- FePd5Al2 (space group Pbam): DFT-r2SCAN Fe 3d PDOS at EF (states/eV/Fe atom) 0.85, Pd 4d PDOS at EF (states/eV/Pd atom) 0.18, Al 3p PDOS at EF (states/eV/Al atom) 0.22
- ZrCo3Ga2 (space group P-3m1): DFT-r2SCAN Zr 4d PDOS at EF (states/eV/Zr atom) 0.24, Co 3d PDOS at EF (states/eV/Co atom) 0.32, Ga 4s PDOS at EF (states/eV/Ga atom) 0.017, Ga 4p PDOS at EF (states/eV/Ga atom) 0.14
- Y2Co12Si7 (space group P-6): DFT-r2SCAN Y 4d PDOS at EF (states/eV/Y atom) 0.47, Co 3d PDOS at EF (states/eV/Co atom) 0.72, Si 3p PDOS at EF (states/eV/Si atom) 0.20
- Zr5InBi3 (space group P6_3/mcm): DFT-r2SCAN Zr 4d PDOS at EF (states/eV/Zr atom) 0.60, In 5s PDOS at EF (states/eV/In atom) 0.016, In 5p PDOS at EF (states/eV/In atom) 0.13, Bi 6s PDOS at EF (states/eV/Bi atom) 0.013, Bi 6p PDOS at EF (states/eV/Bi atom) 0.093